Calculated properties

According to r2SCAN, Pd8 Se1 in I4/mmm, tetragonal has an interband ε2 (3 eV) of 9.7 and an interband ε2 (5 eV) of 4.6.

At the r²SCAN+rVV10 level, La5PtSe4 in I4/mmm shows an interband ε2 (3 eV) of 3.5 and an interband ε2 (5 eV) of 7.1.

At the r2SCAN level, Ge3 Si1 Y4 in Pmm2, orthorhombic shows an interband ε2 (3 eV) of 16 and an interband ε2 (5 eV) of 9.3.

According to r2SCAN, IrGeAs in P21/c has an interband ε2 (0.5 eV) of 0.23, an interband ε2 (0.75 eV) of 3.5, an interband ε2 (1 eV) of 10, an interband ε2 (1.25 eV) of 8.9, an interband ε2 (1.5 eV) of 7.8 and an interband ε2 (2 eV) of 10.